Task: estimate the r²SCAN result for Mn₃C₂ (space group R3̄c, no. 167).
Answer: ⟨V_Bader⟩(Mn) 9.5 Å3 and ⟨V_Bader⟩(C) 9.7 Å3

Q: What does r²SCAN give for Ti hopping between interstitial positions in Ge (space group Fd3̄m, no. 227) (diamond-cubic, q = +2, unpaired electrons: 2)?
A: The Em (3D) is 1.05 eV.

Task: estimate the HSE result for Mn₂RbCs₂Br₇ (space group I4/mmm, no. 139).
Answer: size of the largest magnetic moment inside any manganese atomic sphere 4.52 μB

Task: estimate the r2SCAN shifted to the HSE06 gap result for PdY₃Na₃O₈ (space group R3̄m, no. 166).
Answer: energy at which direct absorption first reaches 1 per micrometre 3.74 eV, computed onset–gap separation (E_onset − E_gap) 0.52 eV, energy at which direct absorption first reaches 10 per micrometre 4.23 eV, coefficient of direct absorption for 589 nm light 0.00 per μm and theoretical maximum power conversion efficiency of a 0.5 μm thick solar cell from direct absorption 0.7 %

Q: What does v2-sregTM give for Hf3PtS4Te4 (space group P2/m)?
A: The electronic density of states near the Fermi level (within about 0.4 eV) is 0.277 states/eV per atom.

Q: What does r²SCAN give for HfMo2 (space group P63/mmc)?
A: The reflectivity at 450 nm is 61 %, the reflectivity at 550 nm is 64 %, the reflectivity at 633 nm is 66 % and the reflectivity at 650 nm is 66 %.

Task: estimate the r²SCAN result for Zn₂CuF₈ (space group C2/m, no. 12) (at 300 K).
Answer: 50% thermal conductivity accumulation frequency at 100 nm grain size 69 cm^-1 and 90% thermal conductivity accumulation frequency at 100 nm grain size 287 cm^-1

Q: What does r2SCAN+SOC give for a (100)-oriented CuAuPtTi surface (space group I4̄m2, no. 119) (5.8 Å film)?
A: The electronic density of states near the Fermi level (within about 0.2 eV) is 0.929 states/eV per atom.

Q: What does r²SCAN give for Au₄Ca₂Ba (space group Immm, no. 71)?
A: The occupation n_5p per Ba atom is 6.0, the occupied Ba 5p band center relative to the Fermi level is -13.99 eV, the occupation n_5d per Au atom is 9.8 and the occupied Au 5d band center relative to the Fermi level is -4.58 eV.

Q: What does r2SCAN+rVV10 give for C₁₄H₁₄CuN₈O₁₂ (space group P1̄, no. 2)?
A: The net magnetization is 0.025 T.

Task: estimate the r²SCAN result for PbRhCeH₂ (space group P6₃/mmc, no. 194).
Answer: ρλ figure of merit along the worst transport axis 23.8 ×10⁻¹⁶ Ω m² and transport spin polarization 0.0 %

Task: estimate the r²SCAN result for Ba8RhPt2In (space group P2/m).
Answer: width of the hyperbolic frequency range 0.00 eV and absorptive part ε2 of the interband dielectric function averaged from 800 to 2500 nm 21